Computed values

Crystal  Space group  Functional  Result
tetragonal Au3PdH  P4/nmm, No. 129  r²SCAN  square root of the Fermi-surface average of v_F² 10.15 10⁵ m/s; plasma frequency ωp along a 6.97 eV; Drude plasma frequency for E ∥ b 6.97 eV; c-axis plasma energy ħω_p 6.49 eV
BaMg5Al2  Immm  r²SCAN  square root of the Fermi-surface average of v_F² 6.63 10⁵ m/s; plasma frequency ωp along a 4.29 eV; Drude plasma frequency for E ∥ b 4.24 eV; c-axis plasma energy ħω_p 4.03 eV
KPb4Se5  I4/m  r²SCAN  square root of the Fermi-surface average of v_F² 3.18 10⁵ m/s
tetragonal Al8IrHf2  P4/mmm, No. 123  r²SCAN  square root of the Fermi-surface average of v_F² 6.70 10⁵ m/s; plasma frequency ωp along a 5.56 eV; Drude plasma frequency for E ∥ b 5.56 eV; c-axis plasma energy ħω_p 3.17 eV